## LaAu3SiAl in P2/m
PET-MAD-S 1.6 (machine-learned potential) results
volume of the unit cell: 117.6 Å³
number of formula units Z: 1

## Sc2In2Hf2N3 in P-3m1
DFT-r2SCAN results
volume of the unit cell: 136.6 Å³
number of atoms in the cell: 9

## LaInGe in P3m1
PET-OMAD-S (machine-learned potential) results
volume of the unit cell (3 atoms): 79.48 Å³

## Cs2Y2Te3Se in P3m1
r²SCAN+rVV10 results
volume of the unit cell: 295.4 Å³
number of formula units Z: 1

## LiNb3Cl8 in Cmce
DFT-r2SCAN results
volume of the unit cell: 2314 Å³
number of atoms in the cell: 96

## WSi in P213
DFT-PBEsol results
volume of the unit cell: 113.8 Å³
number of atoms in the cell: 8

## wurtzite cadmium telluride in P63mc
BLYP results
volume of the unit cell: 154.2 Å³
number of atoms in the cell: 4

## spinel nickel chromite in Fd-3m
vdW-DF2 results
volume of the unit cell: 614.3 Å³
number of formula units Z: 8

## Tl4HfSe4 in P-43m
r²SCAN+rVV10 results
volume of the unit cell: 286.1 Å³
number of atoms in the cell: 9

## K2PtS2 in Immm
DFT-r2SCAN results
volume of the unit cell: 241.6 Å³
number of formula units Z: 2

## TiMnPt6 in P63/mmc
DFT-r2SCAN results
volume of the unit cell: 240.5 Å³
number of atoms in the cell: 16
volume per atom: 15.03 Å³

## AgAl3P2S2 in Pmc21
DFT-r2SCAN results
volume of the unit cell: 335.2 Å³
number of formula units Z: 2

## Li2ZnPbO4 in I-42m
DFT-r2SCAN results
volume of the unit cell: 194.9 Å³
number of formula units Z: 2

## Ag2SnPbBr6 in Cm
DFT-PBEsol results
volume of the unit cell (20 atoms): 698.7 Å³
volume per atom: 34.93 Å³

## CuGeAlAs2 in Pmmm
SevenNet-l3i5 (machine-learned potential) results
volume of the unit cell: 103.7 Å³
number of atoms in the cell: 5

## TiWInC in P63mc
r²SCAN+rVV10 results
volume of the unit cell: 115.6 Å³
number of formula units Z: 2